Computed values

amorphous Al2SiO5, interstitial H, mean over sites; HSE06 hybrid DFT (remark: this method missed its lab check; a learned potential made the glass; HSE06 spreads holes too much in silica; only 3 of 6 sites gave a value); vertical level above valence band (charge 0 to +1): 0.05 eV; vertical level below conduction band (charge 0 to +1): 5.66 eV
Er2ReB6 (space group Pbam); r2SCAN meta-GGA; field gradient Vzz (Re): 10.6 ×10²¹ V/m²; field gradient's asymmetry (Re): 0.24; quadrupole coupling size (Re): 497 MHz; highest NQR line (Re): 147 MHz